{"compound": "huntite-type NdGa3(BO3)4", "method": "HSE", "electronic permittivity": 3.25, "refractive index": 1.80, "birefringence": 0.080, "reflectance below the gap": 0.082, "electronic polarisability [Å³ per formula unit]": 20.0}
{"compound": "Pd2ZrO6", "space_group": "P-31m", "method": "HSE", "electronic permittivity": 7.25, "refractive index": 2.69, "birefringence": 0.335, "reflectance below the gap": 0.210, "electronic polarisability [Å³ per formula unit]": 16.4}
{"compound": "Rb2PuCl5", "space_group": "Pnma", "method": "r2SCAN+rVV10 and PBEsol+U", "electronic permittivity": 3.12, "refractive index": 1.77, "reflectance below the gap": 0.077, "electronic polarisability [Å³ per formula unit]": 22.9}
{"compound": "SiC", "space_group": "P3m1", "measured": "SiC (3C, F-43m): electronic permittivity = 6.52 (index squared extrapolated to zero photon energy, refractive index extrapolation); SiC (moissanite, P63mc): size of the birefringence = 0.043 (synthetic); SiC (phase not stated): refractive index = 2.68 (average)", "method": "r²SCAN", "electronic permittivity": 6.58, "ionic permittivity": 3.33, "refractive index": 2.57, "birefringence": 0.036, "reflectance below the gap": 0.193, "electronic polarisability [Å³ per formula unit]": 3.21}